DFT results

* rock-salt CaSe (Fm$\bar{3}$m): DFT (PBEsol) TO phonon at Γ 182 cm⁻¹ [experiment: zone-centre TO phonon 168 cm⁻¹]
* anatase TiO2 (I41/amd): RPBE (remark: the highest polar mode's) TO phonon at Γ 377 cm⁻¹
* Cs$_{2}$AgBiBr$_{6}$ (Fm$\bar{3}$m): r2SCAN+rVV10 (remark: the highest polar mode's) TO phonon at Γ 150 cm⁻¹